Calculated properties

O8 Sm1 Tl1 W2 in #15; r2SCAN shifted to the HSE06 gap; refractive index at 589 nm in a direction 65° from the a axis: 2.25; n (λ = 589 nm, E at 24° to c): 2.27; RI at 589 nm (along b): 2.32
Au1 Zn3 in #59; DFT (r2SCAN); bare conduction-electron plasma energy E_p: 8.08 eV; lowest principal unscreened plasma frequency: 7.58 eV; lowest plasmon energy: 12.29 eV; −ε_1/ε_2 at 633 nm: 0.27; solar absorptance α_s (opaque): 25 %; luminous transmittance of a 10 nm thick film: 15 %
B2 MnZn; DFT (r2SCAN); B_0: 94 GPa
Pt1 Ta7 in #139, -0.5% uniaxial strain along [100]; hybrid DFT (HSE06); lowest optical phonon frequency at Γ (imaginary shown as negative): 98.23 cm⁻¹
beta-magnesium molybdate in #12; DFT (r2SCAN); density: 3.81 g/cm3; E_hull (compound itself excluded from the hull): -46 meV per atom; cohesive energy per atom: 5.61 eV per atom
Cu3 Ge15 O26 in #8; DFT (r2SCAN); ratio of the second-largest to the largest principal plasma energy: 0.90; integrated solar absorptance A_sol of an optically flat surface: 76 %; visible light transmission (VLT) at 200 nm film thickness: 2 %; −ε_1/ε_2 at 555 nm: 0.00; reflectance at 555 nm: 20 %; reflectance difference between polarizations at 555 nm: 3 points
Ag2 Ge1 S4 Sn1 in #40; DFT (r2SCAN); hull distance: 15 meV per atom; cohesive energy per atom: 3.42 eV per atom; density: 4.84 g/cm3; spin-orbit-corrected formation energy per atom: -0.328 eV per atom
Ca1 F6 Sn1 in #225, (001) surface plane, 4.2 Å film; DFT (r2SCAN); surface energy γ: 0.39 J/m²
Mg1 N3 Zr2 in #141; DFT (r2SCAN); magnetic moment per atom: 0.00 μB per atom
CuScS2 in P3m1; hybrid DFT (HSE06); lowest energy change on exchanging the positions of two dissimilar atoms: 1.71 eV
Ag1 Al2 F8 Na1 in #38; DFT (r2SCAN); theoretical direct band gap: 3.28 eV; theoretical E_g (with SOC): 3.23 eV
S2 Sc2 Se1 in #71, point defect Se_i; r2SCAN with HSE06 band edges (remark: further charges may be stable); emission FWHM at 300 K for electron capture in charge state +3: 0.36 eV
Co2 La5 Mg1 in #71; DFT (r2SCAN) (remark: elastically unstable); C44: -9.4 GPa; C55: 25.5 GPa; C66: -11.3 GPa
F6 Fe1 Rh1 in #148; r2SCAN+U; first moment of the normalized iron partial phonon density of states: 272 cm⁻¹; first moment of the normalized rhodium partial phonon density of states: 260 cm⁻¹; first moment of the normalized fluorine partial phonon density of states: 328 cm⁻¹
amorphous Nb2O5, interstitial Cl; hybrid DFT (HSE06) (remark: this method failed its lab check; a learned potential made the glass); standard deviation of the (+1/0) charge transition level above the VBM across sites: 0.40 eV; standard deviation of the (0/-1) charge transition level above the VBM across sites: 0.31 eV; standard deviation of the (+1/-1) charge transition level above the VBM across sites: 0.28 eV
Fe2NiPd in P4/nmm; PET-OMat-S (machine-learned potential); polycrystalline shear modulus in the Voigt-Reuss-Hill approximation: 51.15 GPa; E_Hill: 139.5 GPa; elastic stiffness c11: 275.9 GPa; elastic stiffness c12: 73.30 GPa; elastic stiffness c13: 153.9 GPa; elastic stiffness c33: 220.8 GPa
TaIr in contact with InGaP2(001); DFT (r2SCAN); areal energy density of the interface: 0.71 J/m²
Au1 In1 Sc1 in #194; DFT (r2SCAN); size of the In NMR quadrupolar coupling C_Q: 66.6 MHz; highest In NQR frequency: 11.1 MHz
Ca2 La1 Y1 in #99, (110) surface plane, 7.9 Å film; hybrid DFT (HSE06); theoretical band gap: 0.00 eV
Ca2Al(OH)6I·2H2O in P1; r2SCAN+rVV10 shifted to the HSE06 gap; refractive index extrapolated to infinite wavelength: 1.62; ε_∞: 2.62; refractive index at 589 nm: 1.64; zero-frequency electronic birefringence Δn(0): 0.033; birefringence at 589 nm: 0.034; constringence: 43
ordered Ba0.5Ca0.5Sb2 in #6, (100) surface plane, terminated by Ba over Sb and, on the other side, terminated by Ca over Sb; r2SCAN+rVV10; average surface energy: 0.66 J/m²; mean surface stress (f_xx + f_yy)/2 (tension positive): 0.4 N/m
zinc-blende ZnTe, N_Te-N_Te; hybrid DFT (HSE06) (remark: the host may rearrange around N_Te–N_Te(+2)); total spin moment for q = +2: 0 μB
N2 Ra1 in #15; DFT (PBEsol); average DOS within approximately ±0.4 eV of the Fermi level: 0.558 states/eV per atom
Cu3In2O6 in C2/m; hybrid DFT (HSE06); magnetic moment per atom: 0.00 μB per atom